Calculated properties

r2SCAN-L predicts that Ba2Pt6GeAs (R-3m) has a density of states within about 0.4 eV of the Fermi level of 0.384 states/eV per atom.
r2SCAN with HSE06 band edges predicts that Nb on W's site in scheelite-type BaWO4 (I41/a) (remark: further charges may be stable) has a transition level above valence band (0/-1) of 1.88 eV and a transition level below conduction band (0/-1) of 4.44 eV.
rMS-RPBEl gives Li3Au (Fm-3m) a theoretical band gap of 0.00 eV.
r²SCAN gives La5 N1 S4 (R-3m, No. 166) a shear modulus of 44.7 GPa, a Young's modulus of 115 GPa, a Poisson ratio of 0.29, a density of 5.80 g/cm³, a hydrostatic bulk modulus of 91.0 GPa and a universal anisotropy index of 1.2.
r²SCAN predicts that Mg3NbPd4 (P4/mmm) has a resistivity times mean free path along worst axis of 13.1 ×10⁻¹⁶ Ω m².
r²SCAN predicts that intermetallic Mn3Ga4 (C2/m, No. 12) has a net magnetic moment of 0.00 μB per atom.
PBEsol gives Al1 B7 N8 (P3m1, No. 156) ((0001) in-plane biaxial strain of -1%) a lowest optical phonon at the zone centre (negative if imaginary) of 126.7 cm⁻¹, a mean lattice thermal conductivity at 300 K of 298.3 W/(m K), a lattice thermal conductivity across the c axis at 300 K of 388.1 W/(m K), a lattice thermal conductivity along the c axis at 300 K of 118.7 W/(m K) and a mean lattice thermal conductivity at 300 K with a single isotope of each element of 401.9 W/(m K).
r²SCAN predicts that intermetallic MoCrRh4 (Amm2, No. 38) has an electrons per atom (filled shells, Mo 4d) of 5.1, a band centre from the Fermi level (filled shells, Mo 4d) of -2.95 eV, an electrons per atom (filled shells, Cr 3d) of 4.9, a band centre from the Fermi level (filled shells, Cr 3d) of -2.18 eV, an electrons per atom (filled shells, Rh 4d) of 8.2 and a band centre from the Fermi level (filled shells, Rh 4d) of -3.06 eV.